r²SCAN+U run on CoFeAlO₄ (P4₁22, No. 91) finished: effective hole mass parallel to the ab plane = 1.8 m_e, hole effective mass along the c axis = 6.1 m_e
DFT (r2SCAN) run on Y₄Cu₇O₁₆ (P-1, No. 2) finished: hole effective mass at 31° from the normal to the bc plane = 6.3 m_e, hole effective mass mh* at 16° from the (001) normal = 10 m_e, effective mass of holes at an angle of 13° to [1−10] = 15 m_e
r²SCAN+U run on Ra₃Fe₃TaSi₂O₁₄ (P321, No. 150) finished: effective hole mass parallel to the ab plane = 6.8 m_e, hole effective mass along the c axis = 6.5 m_e
DFT (r2SCAN) run on Cs₂Rb₃KF₆ (C2/m, No. 12) finished: b-axis hole effective mass = 2.3 m_e, hole effective mass at 2 degrees from the crystallographic c direction = 2.5 m_e, hole effective mass at 2° from the normal to the bc plane = 17 m_e
r²SCAN+U+rVV10 run on Cs₃TiCl₆ (C2/c, No. 15) finished: hole effective mass along the c axis = 19 m_e, b-axis hole effective mass = 40 m_e
r²SCAN+rVV10 run on Rb2PuI4Cl2 (P-1) finished: effective mass of holes at an angle of 16° to [10−1] = 1.3 m_e, effective mass of holes at an angle of 20° to [1−11] = 3.2 m_e, effective mass of holes at an angle of 14° to [110] = 6.2 m_e
r²SCAN+rVV10 run on RbIn₃Br₄ (Cmmm, No. 65) finished: b-axis hole effective mass = 0.31 m_e, hole effective mass along the c axis = 0.32 m_e, hole effective mass along the a axis = 0.32 m_e
r²SCAN+rVV10 run on RbAmCl₆ (C2/m, No. 12) finished: b-axis hole effective mass = 1.8 m_e, effective mass of holes at an angle of 6° to [10−1] = 3.4 m_e
r²SCAN+rVV10 run on CsDy(C2O4)(SO4)·H2O (P21/c) finished: hole effective mass at 4 degrees from the crystallographic c direction = 9.0 m_e, b-axis hole effective mass = 13 m_e
r²SCAN+rVV10 run on C22H42Si2 (P-1) finished: effective mass of holes at 4° to the b-axis = 1.0 m_e, hole effective mass at 6° from the a axis = 7.9 m_e
DFT (r2SCAN) run on PrHf3F15 (R3m) finished: effective hole mass parallel to the ab plane = 21 m_e, hole effective mass along the c axis = 35 m_e
r²SCAN+rVV10 run on Ba₂ScInSe₅ (Cmc2₁, No. 36) finished: b-axis hole effective mass = 0.70 m_e, hole effective mass along the c axis = 2.1 m_e, hole effective mass along the a axis = 2.8 m_e